rhombohedral Ta-Co-Ni compound TaCo2Ni (R-3m) by DFT-r2SCAN => energy above the convex hull 8 meV per atom, cohesive energy per atom 5.70 eV per atom, total density of states (TDOS) at E_F 0.46 per eV per atom, unrenormalized Sommerfeld coefficient γ_0 4.36 mJ/(mol K²), density ρ 12.54 g/cc, formation energy E_f calculated with spin–orbit coupling (SOC) -0.191 eV per atom
Ti5MoRh4 (P4/mmm) by DFT-r2SCAN => energy above the convex hull 50 meV per atom, cohesive energy per atom 5.78 eV per atom, total density of states (TDOS) at E_F 0.83 per eV per atom, unrenormalized Sommerfeld coefficient γ_0 19.5 mJ/(mol K²), density ρ 8.31 g/cc
Zr2RuAg (P4/mmm) by DFT-r2SCAN => energy above the convex hull 100 meV per atom, cohesive energy per atom 5.46 eV per atom, total density of states (TDOS) at E_F 0.85 per eV per atom, unrenormalized Sommerfeld coefficient γ_0 8.00 mJ/(mol K²), density ρ 8.65 g/cc
tetragonal Mg-Nb-Pt compound Mg3NbPt4 (P4/mmm) by DFT-r2SCAN => energy above the convex hull 15 meV per atom, cohesive energy per atom 5.13 eV per atom, total density of states (TDOS) at E_F 0.36 per eV per atom, unrenormalized Sommerfeld coefficient γ_0 6.72 mJ/(mol K²), density ρ 12.55 g/cc, formation energy E_f calculated with spin–orbit coupling (SOC) -0.818 eV per atom